DFT results

Q: What does r²SCAN give for ScRhB4 (Cmmm)?
A: The heat of formation is -0.66 eV atom⁻¹.

Q: What does r²SCAN give for rhombohedral aluminum fluoride?
A: The E_above_hull is 0.0 meV atom⁻¹, the atomization energy per atom is 5.43 eV atom⁻¹ and the calculated density is 3.25 g/cm^3.
Experimentally, AlF3 (R-3c) has a cohesive energy of 2067.5 kJ/mol (298 K, standard enthalpy of atomisation) and a density of 3.07 g/cm³ (288 to 298 K).

Q: What does r²SCAN give for Sr3Al5 (P6_3/mmc)?
A: The shear modulus μ is 30.4 GPa, the Young's modulus is 73.6 GPa, the Poisson ratio is 0.21, the calculated density is 3.13 g/cm^3, the incompressibility K is 42.6 GPa and the universal anisotropy index A^U is 0.13.

Task: estimate the r2SCAN+U+rVV10 result for Al2TiI2Br6 (C2/m).
Answer: E_above_hull 11 meV atom⁻¹, calculated density 3.72 g/cm^3 and DFT+SOC formation energy -1.167 eV atom⁻¹

Task: estimate the r²SCAN result for VW2Al (Ama2).
Answer: lightness in the CIE L*a*b* color space 80, CIELAB red-green coordinate a* 1, CIELAB b* 0.00 and CIELAB chroma C* 1

Q: What does r2SCAN+rVV10 give for InGeS3 (P-31m)?
A: The shear modulus μ is 19.1 GPa, the Young's modulus is 48.5 GPa, the Poisson ratio is 0.27, the calculated density is 4.19 g/cm^3, the incompressibility K is 26.7 GPa and the universal anisotropy index A^U is 6.2.

Task: estimate the PET-OMAD-S+D3(BJ) (machine-learned potential) result for MgIn4As4Se (R3m).
Answer: lowest zone-center optical phonon frequency (negative if imaginary) 26.05 cm⁻¹

Task: estimate the r2SCAN+rVV10 result for NH4CrCl3 (Cc).
Answer: calculated density 2.37 g/cm^3 and atomization energy per atom 3.38 eV atom⁻¹

Q: What does r²SCAN give for Ti5TaC6 (C2/m)?
A: The compression modulus is 276 GPa.

Q: What does r²SCAN give for CoSbTe (P2_1/c)?
A: The calculated density is 8.16 g/cm^3, the decomposition energy (negative if stable) is -20 meV atom⁻¹, the atomization energy per atom is 3.36 eV atom⁻¹ and the Fermi-level density of states is 0.21 per eV per atom.
In the lab, CoSbTe (marcasite type, Pnnm) shows a density of 8.11 g/cm³ (298 K, X-ray density).

Q: What does r²SCAN give for epsilon-Cu15Si4?
A: The shear modulus μ is 62.2 GPa, the Young's modulus is 166 GPa, the Poisson ratio is 0.33, the calculated density is 7.97 g/cm^3, the incompressibility K is 164 GPa and the universal anisotropy index A^U is 0.27.
Experiment gives it a density of 7.78 g/cm³ (cubic).

Task: estimate the r2SCAN+rVV10 result for a TaAs(001) (I4_1md)/Ta(100) (Im-3m) stack, coincidence cell 3.
Answer: minimum atom–atom distance between film and substrate 2.80 Å